Computed values

SrBa$_2$TeO$_6$ (R$\bar{3}$, No. 148)
functional: r²SCAN
average Ba Bader charge: 1.60 e
average Sr Bader charge: 1.60 e
average Te Bader charge: 3.41 e
average O Bader charge: -1.37 e

PdNb$_2$Se$_2$S$_4$ (C2/m, No. 12)
functional: r2SCAN+rVV10
average Pd Bader charge: 0.28 e
average Nb Bader charge: 1.82 e
average Se Bader charge: -0.61 e
average S Bader charge: -0.67 e

PtAu$_2$F$_6$ (platinum gold fluoride) (P2$_1$/c, No. 14)
functional: r2SCAN+rVV10
average Pt Bader charge: 1.99 e
average Au Bader charge: 0.69 e
average F Bader charge: -0.56 e

monoclinic MnH2P2O7 (C2/c)
functional: r2SCAN+U
average Mn Bader charge: 1.65 e
average H Bader charge: 0.67 e
average P Bader charge: 3.88 e
average O Bader charge: -1.54 e

Ca$_2$Rh$_3$O$_8$ (calcium rhodium oxide) (C2/m, No. 12)
functional: r²SCAN
average Ca Bader charge: 1.63 e
average Rh Bader charge: 1.60 e
average O Bader charge: -1.01 e

Y$_2$NiAs$_2$ (yttrium nickel arsenide) (P6$_3$/mmc, No. 194)
functional: r²SCAN
average Y Bader charge: 1.78 e
average Ni Bader charge: -0.47 e
average As Bader charge: -1.55 e

Fe$_6$Si (iron silicide) (R$\bar{3}$m, No. 166)
functional: r²SCAN
average Fe Bader charge: 0.05 e
average Si Bader charge: -0.28 e

intermetallic Ir$_2$HfGa (P4/mmm, No. 123)
functional: r²SCAN
average Ir Bader charge: -1.21 e
average Hf Bader charge: 1.87 e
average Ga Bader charge: 0.55 e

ScTaVO$_6$ (scandium tantalum vanadium oxide) (P4$_2$nm, No. 102)
functional: r2SCAN+U
average Sc Bader charge: 2.14 e
average Ta Bader charge: 3.05 e
average V Bader charge: 2.27 e
average O Bader charge: -1.24 e

Ti$_2$Co$_5$GaB$_2$ (titanium cobalt gallium boride) (P4/mbm, No. 127)
functional: r²SCAN
average Ti Bader charge: 1.51 e
average Co Bader charge: -0.42 e
average Ga Bader charge: 0.13 e
average B Bader charge: -0.54 e

SrCdTi$_2$O$_6$ (strontium cadmium titanium oxide) (C2/c, No. 15)
functional: r²SCAN
average Sr Bader charge: 1.66 e
average Cd Bader charge: 1.31 e
average Ti Bader charge: 2.27 e
average O Bader charge: -1.25 e

Zr2TiPd4As4 (Pm)
functional: r²SCAN
average Zr Bader charge: 1.71 e
average Ti Bader charge: 1.45 e
average Pd Bader charge: -0.44 e
average As Bader charge: -0.77 e

intermetallic Pr$_2$Co$_{15}$Ga$_2$ (R$\bar{3}$m, No. 166)
functional: r²SCAN
average Pr Bader charge: 1.47 e
average Co Bader charge: -0.21 e
average Ga Bader charge: 0.14 e

NaBiSe$_2$ (sodium bismuth selenide) (R$\bar{3}$m, No. 166)
functional: r2SCAN+rVV10
average Na Bader charge: 0.85 e
average Bi Bader charge: 1.19 e
average Se Bader charge: -1.02 e

intermetallic La$_3$Tl$_2$Sn$_5$ (Cmmm, No. 65)
functional: r²SCAN
average La Bader charge: 1.35 e
average Tl Bader charge: -0.34 e
average Sn Bader charge: -0.68 e

LaY3Au4 (R-3m)
functional: r²SCAN
average La Bader charge: 1.47 e
average Y Bader charge: 1.73 e
average Au Bader charge: -1.67 e

Cs$_2$Ni$_3$S$_4$ (cesium nickel sulfide) (Fmmm, No. 69)
functional: r²SCAN
average Cs Bader charge: 0.80 e
average Ni Bader charge: 0.49 e
average S Bader charge: -0.77 e

Ba$_4$Se$_3$Br (I4/mmm, No. 139)
functional: r2SCAN+rVV10
average Ba Bader charge: 1.36 e
average Se Bader charge: -1.51 e
average Br Bader charge: -0.90 e

intermetallic CoPdIn$_2$ (P4/mmm, No. 123)
functional: r²SCAN
average Co Bader charge: -0.25 e
average Pd Bader charge: -0.62 e
average In Bader charge: 0.43 e

intermetallic Ba$_4$CuAg$_3$ (Pmm2, No. 25)
functional: r²SCAN
average Ba Bader charge: 1.08 e
average Cu Bader charge: -0.99 e
average Ag Bader charge: -1.11 e

B2 thallium(I) chloride
functional: r2SCAN+rVV10
average Tl Bader charge: 0.73 e
average Cl Bader charge: -0.73 e

VMnNiPt (Pmmm)
functional: r²SCAN
average V Bader charge: 1.08 e
average Mn Bader charge: 0.55 e
average Ni Bader charge: -0.28 e
average Pt Bader charge: -1.35 e

NaSr$_3$Be$_3$B$_3$O$_9$F$_4$ (R3m, No. 160)
functional: r²SCAN
average Na Bader charge: 0.90 e
average Sr Bader charge: 1.71 e
average Be Bader charge: 1.76 e
average B Bader charge: 2.41 e
average O Bader charge: -1.67 e
average F Bader charge: -0.88 e

SrPtAsO6 (P312)
functional: r²SCAN
average Sr Bader charge: 1.72 e
average Pt Bader charge: 1.80 e
average As Bader charge: 2.83 e
average O Bader charge: -1.06 e